r²SCAN gives Fe4MnSiB2 in I4/mcm, No. 140 a real part of the dielectric function at 633 nm of -1.7 and an imaginary part of the relative permittivity at 633 nm of 22.
HSEsol predicts that TiCa2Se4 in Cmmm, No. 65 has an onset of the high-absorption region (α ≥ 10/μm) of 1.849 eV, a spectral reflectance at 589 nm of 28.12 %, an index of refraction at 589 nm of 3.095, an Im(ñ) at 589 nm of 0.674, an index of refraction at 193 nm of 2.211 and an Im(ñ) at 193 nm of 1.411.